{"formula": "Sr₂InN", "sg": "Cmcm", "xc": "r2SCAN meta-GGA", "unit cell volume [Å³]": 417.8, "number of formula units Z": 4}
{"formula": "zinc-blende AlP", "sg": "F-43m", "xc": "WC", "unit cell volume (8 atoms) [Å³]": 166.0}
{"formula": "Sc₆SbO₁₂", "sg": "R-3", "xc": "r2SCAN meta-GGA", "unit cell volume (hexagonal axes) [Å³]": 650.4, "number of formula units Z": 3}
{"formula": "In3Ga4SbAs6", "sg": "Cm", "xc": "DFT (PBEsol)", "unit cell volume [Å³]": 719.8, "number of atoms in the cell": 28}